Computed values

PBEsol+DMFT run on MnFe4Co2Pt [I4/mmm] finished: maximum long-time d-shell magnetic moment in the paramagnetic phase = 2.970 Bohr magnetons, largest instantaneous d-shell magnetic moment = 3.305 Bohr magnetons
PBEsol+DMFT run on MgLu2CoO6 [R-3] finished: maximum long-time d-shell magnetic moment in the paramagnetic phase = 0.991 Bohr magnetons, largest instantaneous d-shell magnetic moment = 1.532 Bohr magnetons
PBEsol+DMFT run on MnFeCo6 [Cmmm] finished: maximum long-time d-shell magnetic moment in the paramagnetic phase = 1.257 Bohr magnetons, largest instantaneous d-shell magnetic moment = 2.414 Bohr magnetons, effective mass enhancement = 2.035
PBEsol+DMFT run on Co2RuPdCu3 [Fmm2] finished: maximum long-time d-shell magnetic moment in the paramagnetic phase = 1.646 Bohr magnetons, largest instantaneous d-shell magnetic moment = 1.856 Bohr magnetons
PBEsol+DMFT run on Sc3HfCo4 [Pmmm] finished: maximum long-time d-shell magnetic moment in the paramagnetic phase = 0.272 Bohr magnetons, largest instantaneous d-shell magnetic moment = 1.426 Bohr magnetons, effective mass enhancement = 1.513
PBEsol+DMFT run on CaCoSb2 [P4/nmm], pressurized to 6 GPa finished: maximum long-time d-shell magnetic moment in the paramagnetic phase = 0.372 Bohr magnetons, largest instantaneous d-shell magnetic moment = 1.385 Bohr magnetons, effective mass enhancement = 1.586
PBEsol+DMFT run on Zr2Ti2GeSi [P4mm], -1% biaxial strain in the (001) plane finished: maximum long-time d-shell magnetic moment in the paramagnetic phase = 0.297 Bohr magnetons, largest instantaneous d-shell magnetic moment = 1.656 Bohr magnetons, effective mass enhancement = 1.243
PBEsol+DMFT run on Rh3CoGa2 [P2/m] finished: maximum long-time d-shell magnetic moment in the paramagnetic phase = 1.929 Bohr magnetons, largest instantaneous d-shell magnetic moment = 2.055 Bohr magnetons
PBEsol+DMFT run on PtRu3Al4 [P4/mmm] finished: maximum long-time d-shell magnetic moment in the paramagnetic phase = 0.135 Bohr magnetons, largest instantaneous d-shell magnetic moment = 1.383 Bohr magnetons, effective mass enhancement = 1.149
PBEsol+DMFT run on MgMnHfSe4 [Imma] finished: maximum long-time d-shell magnetic moment in the paramagnetic phase = 4.472 Bohr magnetons, largest instantaneous d-shell magnetic moment = 4.517 Bohr magnetons
PBEsol+DMFT run on CoNiB2 [Amm2] finished: maximum long-time d-shell magnetic moment in the paramagnetic phase = 0.168 Bohr magnetons, largest instantaneous d-shell magnetic moment = 1.409 Bohr magnetons, effective mass enhancement = 1.306
PBEsol+DMFT run on KRh2P2 [I4/mmm] finished: maximum long-time d-shell magnetic moment in the paramagnetic phase = 0.043 Bohr magnetons, largest instantaneous d-shell magnetic moment = 1.216 Bohr magnetons, effective mass enhancement = 1.052
PBEsol+DMFT run on Mn2IrCo2PdGa2 [P-4m2], pressurized to 2 GPa finished: maximum long-time d-shell magnetic moment in the paramagnetic phase = 3.653 Bohr magnetons, largest instantaneous d-shell magnetic moment = 3.797 Bohr magnetons
PBEsol+DMFT run on FeCu12In3 [P4/mmm], uniaxial [100] strain of +4.5% finished: maximum long-time d-shell magnetic moment in the paramagnetic phase = 2.367 Bohr magnetons, largest instantaneous d-shell magnetic moment = 2.599 Bohr magnetons
PBEsol+DMFT run on NbSn [Cmcm] finished: maximum long-time d-shell magnetic moment in the paramagnetic phase = 0.098 Bohr magnetons, largest instantaneous d-shell magnetic moment = 1.762 Bohr magnetons, effective mass enhancement = 1.113
PBEsol+DMFT run on Mg4MnPd5 [P4/mmm] (remark: not the ground state) finished: maximum long-time d-shell magnetic moment in the paramagnetic phase = 3.944 Bohr magnetons, largest instantaneous d-shell magnetic moment = 4.018 Bohr magnetons
PBEsol+DMFT run on ZrPt2Ni [P4/mmm] finished: maximum long-time d-shell magnetic moment in the paramagnetic phase = 0.035 Bohr magnetons, largest instantaneous d-shell magnetic moment = 1.010 Bohr magnetons, effective mass enhancement = 1.168
PBEsol+DMFT run on Ir2PdGa [P4/mmm], with the lattice vectors of Ir2NiGa finished: maximum long-time d-shell magnetic moment in the paramagnetic phase = 0.042 Bohr magnetons, largest instantaneous d-shell magnetic moment = 0.846 Bohr magnetons, effective mass enhancement = 1.019
PBEsol+DMFT run on Ni3Se4O2 [R3] finished: maximum long-time d-shell magnetic moment in the paramagnetic phase = 0.159 Bohr magnetons, largest instantaneous d-shell magnetic moment = 1.050 Bohr magnetons, effective mass enhancement = 1.394
PBEsol+DMFT run on NbRu2Al [Fm-3m] finished: maximum long-time d-shell magnetic moment in the paramagnetic phase = 0.031 Bohr magnetons, largest instantaneous d-shell magnetic moment = 1.650 Bohr magnetons
PBEsol+DMFT run on MnCo2Ge [Fm-3m], Cr substituting for Mn, 25% Cr finished: maximum long-time d-shell magnetic moment in the paramagnetic phase = 3.364 Bohr magnetons, largest instantaneous d-shell magnetic moment = 3.552 Bohr magnetons
PBEsol+DMFT run on Ru3Ga [Fm-3m] finished: maximum long-time d-shell magnetic moment in the paramagnetic phase = 0.867 Bohr magnetons, largest instantaneous d-shell magnetic moment = 1.766 Bohr magnetons, effective mass enhancement = 1.925
PBEsol+DMFT run on IrNi3Ag4 [R3m] finished: maximum long-time d-shell magnetic moment in the paramagnetic phase = 0.504 Bohr magnetons, largest instantaneous d-shell magnetic moment = 1.033 Bohr magnetons, effective mass enhancement = 2.407
PBEsol+DMFT run on cubic CaVO3 finished: maximum long-time d-shell magnetic moment in the paramagnetic phase = 0.354 Bohr magnetons, largest instantaneous d-shell magnetic moment = 1.570 Bohr magnetons, effective mass enhancement = 1.583
PBEsol+DMFT run on PtPdSn4 [P4/mmm] finished: maximum long-time d-shell magnetic moment in the paramagnetic phase = 0.013 Bohr magnetons, largest instantaneous d-shell magnetic moment = 0.712 Bohr magnetons, effective mass enhancement = 1.004
PBEsol+DMFT run on ZrMnIr [Imma] finished: maximum long-time d-shell magnetic moment in the paramagnetic phase = 1.869 Bohr magnetons, largest instantaneous d-shell magnetic moment = 2.644 Bohr magnetons, effective mass enhancement = 3.021
PBEsol+DMFT run on Ti5In4Al [P4/mmm] finished: maximum long-time d-shell magnetic moment in the paramagnetic phase = 0.463 Bohr magnetons, largest instantaneous d-shell magnetic moment = 1.696 Bohr magnetons, effective mass enhancement = 1.419
PBEsol+DMFT run on TiWPt2Al4 [Pmm2], under biaxial strain of -3% in the (001) plane finished: maximum long-time d-shell magnetic moment in the paramagnetic phase = 0.143 Bohr magnetons, largest instantaneous d-shell magnetic moment = 1.645 Bohr magnetons, effective mass enhancement = 1.052
PBEsol+DMFT run on Mg7MnO8 [P4/mmm], uniaxial [110] strain of +0.5% finished: maximum long-time d-shell magnetic moment in the paramagnetic phase = 4.817 Bohr magnetons, largest instantaneous d-shell magnetic moment = 4.835 Bohr magnetons
PBEsol+DMFT run on RbCoO6Cl [P312] finished: maximum long-time d-shell magnetic moment in the paramagnetic phase = 0.929 Bohr magnetons, largest instantaneous d-shell magnetic moment = 1.533 Bohr magnetons
PBEsol+DMFT run on BaSrFe2Rh2P4 [C222] finished: maximum long-time d-shell magnetic moment in the paramagnetic phase = 0.212 Bohr magnetons, largest instantaneous d-shell magnetic moment = 1.745 Bohr magnetons, effective mass enhancement = 1.208
PBEsol+DMFT run on MnPd5 [Amm2], uniaxial [100] strain of -1.5% finished: maximum long-time d-shell magnetic moment in the paramagnetic phase = 4.129 Bohr magnetons, largest instantaneous d-shell magnetic moment = 4.203 Bohr magnetons